compound, symmetry, case, functional, remark, result
Al6 Ni1 Si4 Y2, #166, -, r2SCAN, -, density of electronic states at ε_F 0.21 per eV per atom
Ba2FeNi2N2, Cmce, "(010) surface, ending in Ba over NiN", r2SCAN, -, on-site magnetic moment μ of the outermost Ni atoms 0.28 μ_B; on-site magnetic moment μ of the outermost Fe atoms 2.46 μ_B
Au1 Cs1 Se3, #15, electron transport, HSE06+SOC, -, thermopower at 600 K for a doping level of 1e+18 cm⁻³ -501 uV/K; thermopower at 600 K for a doping level of 1e+19 cm⁻³ -310 uV/K; thermopower at 600 K for a doping level of 1e+20 cm⁻³ -162 uV/K; thermopower at 600 K for a doping level of 1e+21 cm⁻³ -88 uV/K
Zr2AgAl3, R-3m, -, r2SCAN, -, magnetization M 0.25 Bohr magnetons per atom
La2 Pt1 Ru1, #123, -, r2SCAN, -, elastic stiffness C11 160 GPa; elastic stiffness C12 51.5 GPa; elastic stiffness C13 70.2 GPa; elastic stiffness C33 158 GPa; elastic stiffness C44 13.0 GPa; elastic stiffness C66 11.9 GPa
Be1 Hg1 Te2(102) slab, #122, "Te-terminated, with Hg2Be2Te2 beneath, from the bulk band edges", r2SCAN+rVV10, -, E_vac − E_VBM 5.30 eV
BiGa2AlO6, C2/c, -, r2SCAN, -, heat of formation -2.10 eV per atom
O9 P2 Sr2 Te1, #2, -, r2SCAN, without LO-TO splitting, maximum zone-center phonon frequency (no LO-TO splitting) 1177 cm⁻¹
C22H28CoN2O10, #2, -, r2SCAN+rVV10, -, elastic stiffness C24 -5.2 GPa; elastic stiffness C25 -1.5 GPa; elastic stiffness C26 4.2 GPa; elastic stiffness C34 -4.3 GPa; elastic stiffness C35 2.1 GPa; elastic stiffness C36 -2.0 GPa
C9H4Cl3IO, P-1, at 3 GPa, r2SCAN+D3(BJ), -, calculated minimum direct band gap 3.471 eV
K2 Mo1 Na1 O4, #82, -, r2SCAN+U, -, heat of formation -1.97 eV per atom
Co2 Ge1 Sc6, #71, -, r2SCAN, -, minimum Co–Co interatomic distance 2.17 Å; shortest Sc–Co bond length 2.47 Å; shortest Sc–Ge bond length 2.79 Å